Computed values

Mo₅Nb₂Ti in I4/mmm; DFT-r2SCAN; C11 387 GPa; C12 149 GPa; C13 149 GPa; C33 385 GPa; C44 53.1 GPa; C66 55.2 GPa
Ni₂Ti₃VP₆O₂₄ in P1; r2SCAN+U; C45 -7.0 GPa; C46 0.8 GPa; C56 5.6 GPa
Sc₅Ge₂Se₂ in Cmce; DFT-r2SCAN; C11 169 GPa; C12 50.1 GPa; C13 55.0 GPa; C22 158 GPa; C23 20.3 GPa; C33 161 GPa
V₂Se₉ in C2/c; r2SCAN+rVV10; C11 50.5 GPa; C12 10.4 GPa; C13 14.6 GPa; C22 28.2 GPa; C23 9.3 GPa; C33 48.8 GPa